First-principles data

Task: estimate the MS2 result for ordered Ga0.5Al0.5P in P-4m2.
Answer: conventional cell volume 82.46 Å³ and number of atoms in the cell 4

Q: What does PET-OMat-S (machine-learned potential) give for Sr2Fe2OS2F2 in I4/mmm?
A: The conventional cell volume (18 atoms) is 307.7 Å³ and the volume per atom is 17.10 Å³.

Task: estimate the r²SCAN+rVV10 result for NbCoSn half-Heusler.
Answer: conventional cell volume (12 atoms) 206.8 Å³

Task: estimate the r²SCAN result for SrSc4Pt5 in P4/mmm.
Answer: conventional cell volume 189.4 Å³ and number of atoms in the cell 10

Task: estimate the PBEsol result for SrMgTiPt2 in I-4m2.
Answer: conventional cell volume 206.7 Å³ and number of atoms in the cell 10

Q: What does r²SCAN give for Na3Fe4O8 in C2?
A: The conventional cell volume (30 atoms) is 423.9 Å³ and the volume per atom is 14.13 Å³.

Task: estimate the HSE06 result for SrBePF in P4/nmm.
Answer: conventional cell volume (Z = 2) 130.6 Å³

Task: estimate the r²SCAN+rVV10 result for FeCrTe5 in Pmm2.
Answer: conventional cell volume (Z = 2) 372.4 Å³

Q: What does r²SCAN give for Zr4Cr4Si7 in I4/mmm?
A: The conventional cell volume (Z = 4) is 918.0 Å³.

Task: estimate the r²SCAN+D3(BJ) result for CuCNS in P63mc.
Answer: conventional cell volume 132.9 Å³ and number of formula units Z 2

Task: estimate the HSE06 result for SrMg2Ga2N4 in Cm.
Answer: conventional cell volume (18 atoms) 230.6 Å³

Q: What does r²SCAN give for BaAg2Pb2 in I4/mmm?
A: The conventional cell volume (Z = 2) is 290.6 Å³ and the volume per atom is 29.06 Å³.